* hexagonal LaPd₃Ga₂ (space group P6/mmm): DFT (r2SCAN) energy above the convex hull 9 meV atom⁻¹, crystal binding energy relative to isolated atoms 4.49 eV/atom, total DOS at the Fermi energy 0.46 per eV per atom, bare electronic specific heat coefficient γ 6.48 mJ/(mol K²), theoretical density 9.04 g/cm^3
* Ba3Y2P4 (space group P21/m): PET-MAD, harmonic, at constant volume, on a structure that the potential relaxed and DFT didn't harmonic phonon heat capacity at 298 K calculated with a machine-learned potential 213.3 J/(mol K)
* monoclinic CuZn₅ (space group Cm): DFT (r2SCAN) energy above the convex hull 5 meV atom⁻¹, crystal binding energy relative to isolated atoms 1.93 eV/atom, total DOS at the Fermi energy 0.18 per eV per atom, bare electronic specific heat coefficient γ 2.52 mJ/(mol K²), theoretical density 8.04 g/cm^3
* orthorhombic HfTaNbWSi₂ (space group Ama2): PBEsol+DMFT Sommerfeld coefficient 7.950 mJ/(mol K²)